DFT results

According to LDA, CoRuGeSi (P21) (remark: another spin order may be lower) has a total magnetic moment of 0.60 μB per formula unit.

According to r²SCAN, Mg15Cd (P-6m2) has a total magnetic moment of 0.00 μB per formula unit.

According to r²SCAN+rVV10, Li₂B₄O₇ (I4₁cd) has a total magnetic moment of 0.00 μB per formula unit.

At the PBE0 level, ZnP₂O₆ (C2/c) shows a total magnetic moment of 0.00 μB per formula unit.

According to r²SCAN, NaCdSbS3 (C2/c) has a total magnetic moment of 0.00 μB per formula unit.

According to r²SCAN, Y₃FeAl₃Si₂ (P6̄2m) has a total magnetic moment of 0.00 μB per formula unit.

According to MS2, Sc₄TiSe₃ (Cmmm) (remark: not the ground state) has a total magnetic moment of 3.27 μB per formula unit.

At the r²SCAN+U level, CoB₂O₄ (C2/c) shows a total magnetic moment of 0.00 μB per formula unit.

At the r²SCAN level, Li₃HS (Pm3̄m) shows a total magnetic moment of 0.00 μB per formula unit.

At the r²SCAN+U level, MgCrF₆ (R3̄) shows a total magnetic moment of 2.0 μB per formula unit.

At the r²SCAN level, Pr₆YGa (P4/mmm) (remark: 4f moments left out) shows a total magnetic moment of 0.00 μB per formula unit.

According to r²SCAN+rVV10, K₂Cr₂USe₆ (C2/m) has a total magnetic moment of 8.00 μB per formula unit.

According to r²SCAN, LaCu2Ge2 (I4/mmm) has a total magnetic moment of 0.00 μB per formula unit.

According to PBEsol, Mg₃Ge (Fm3̄m) has a total magnetic moment of 0.00 μB per formula unit.

According to HSEsol, MnCu3Si8P12 (P1) (remark: the magnetic order is undecided) has a total magnetic moment of 4.73 μB per formula unit.

According to HSE12, BaCo₂Si (P6₃/mmc) (remark: another spin order may be lower) has a total magnetic moment of 3.78 μB per formula unit.